Within r2SCAN, Ag6In3Ga2 [P-1, #2] is found to have a mean Bader basin volume V_Bader of Ag of 19.7 Å³, a mean Bader basin volume V_Bader of In of 21.5 Å³ and a mean Bader basin volume V_Bader of Ga of 17.4 Å³.
K2Cu2ThS4 [C2/m, #12] was studied in r2SCAN, where its mean Bader basin volume V_Bader of K equals 21.4 Å³, its mean Bader basin volume V_Bader of Cu equals 13.5 Å³, its mean Bader basin volume V_Bader of Th equals 20.3 Å³ and its mean Bader basin volume V_Bader of S equals 29.6 Å³.
Within r2SCAN+rVV10, Y5Bi4Te [Immm, #71] is found to have a mean Bader basin volume V_Bader of Y of 17.4 Å³, a mean Bader basin volume V_Bader of Bi of 44.5 Å³ and a mean Bader basin volume V_Bader of Te of 42.4 Å³.
Within r2SCAN, KThCu2P2 [P-3m1, #164] is found to have a mean Bader basin volume V_Bader of K of 21.3 Å³, a mean Bader basin volume V_Bader of Th of 21.2 Å³, a mean Bader basin volume V_Bader of Cu of 16.4 Å³ and a mean Bader basin volume V_Bader of P of 25.4 Å³.
Within r2SCAN, Ta4Mo2Ga3C3 [C2/c, #15] is found to have a mean Bader basin volume V_Bader of Ta of 13.5 Å³, a mean Bader basin volume V_Bader of Mo of 14.2 Å³, a mean Bader basin volume V_Bader of Ga of 17.7 Å³ and a mean Bader basin volume V_Bader of C of 10.3 Å³.
Within r2SCAN, CaAu3Al7 [R-3c, #167] is found to have a mean Bader basin volume V_Bader of Ca of 13.4 Å³, a mean Bader basin volume V_Bader of Au of 36.9 Å³ and a mean Bader basin volume V_Bader of Al of 10.7 Å³.
Zr4Sn2CN [P-3m1, #164] was studied in r2SCAN, where its mean Bader basin volume V_Bader of Zr equals 14.4 Å³, its mean Bader basin volume V_Bader of Sn equals 28.2 Å³, its mean Bader basin volume V_Bader of C equals 14.7 Å³ and its mean Bader basin volume V_Bader of N equals 12.9 Å³.
Within r2SCAN+rVV10, 2H-vanadium disulfide [P6_3/mmc, #194] is found to have a mean Bader basin volume V_Bader of V of 8.8 Å³ and a mean Bader basin volume V_Bader of S of 22.0 Å³.
Cs2AgCrI6 [Fm-3m, #225] was studied in r2SCAN+U+rVV10, where its mean Bader basin volume V_Bader of Cs equals 39.2 Å³, its mean Bader basin volume V_Bader of Ag equals 19.8 Å³, its mean Bader basin volume V_Bader of Cr equals 12.1 Å³ and its mean Bader basin volume V_Bader of I equals 44.9 Å³.
Cu6Au2Ge [P2/m] was studied in r2SCAN, where its mean Bader basin volume V_Bader of Cu equals 11.9 Å³, its mean Bader basin volume V_Bader of Au equals 18.0 Å³ and its mean Bader basin volume V_Bader of Ge equals 15.3 Å³.
Within r2SCAN+rVV10, C12H18Cd3N12O2S4 [P-1, #2] is found to have a mean Bader basin volume V_Bader of Cd of 17.0 Å³, a mean Bader basin volume V_Bader of C of 8.3 Å³, a mean Bader basin volume V_Bader of O of 15.2 Å³, a mean Bader basin volume V_Bader of N of 12.4 Å³, a mean Bader basin volume V_Bader of H of 5.7 Å³ and a mean Bader basin volume V_Bader of S of 30.8 Å³.
lead(II) telluride (PbTe) [P6_3/mmc, #194] was studied in r2SCAN+rVV10, where its mean Bader basin volume V_Bader of Pb equals 32.1 Å³ and its mean Bader basin volume V_Bader of Te equals 48.2 Å³.
Sr5Pt2Zn5 [C2/m, #12] was studied in r2SCAN, where its mean Bader basin volume V_Bader of Sr equals 21.5 Å³, its mean Bader basin volume V_Bader of Pt equals 32.5 Å³ and its mean Bader basin volume V_Bader of Zn equals 31.0 Å³.
Within r2SCAN, Sr3BiGaO6 [P2_1/c, #14] is found to have a mean Bader basin volume V_Bader of Sr of 16.7 Å³, a mean Bader basin volume V_Bader of Bi of 22.6 Å³, a mean Bader basin volume V_Bader of Ga of 7.1 Å³ and a mean Bader basin volume V_Bader of O of 14.9 Å³.
Within r2SCAN+rVV10, K2ScUTe4 [P2/m, #10] is found to have a mean Bader basin volume V_Bader of K of 22.3 Å³, a mean Bader basin volume V_Bader of Sc of 12.5 Å³, a mean Bader basin volume V_Bader of U of 24.2 Å³ and a mean Bader basin volume V_Bader of Te of 48.8 Å³.
Within r2SCAN, Y2FeIr4P3 [P-4m2, #115] is found to have a mean Bader basin volume V_Bader of Y of 13.9 Å³, a mean Bader basin volume V_Bader of Fe of 10.9 Å³, a mean Bader basin volume V_Bader of Ir of 19.6 Å³ and a mean Bader basin volume V_Bader of P of 14.4 Å³.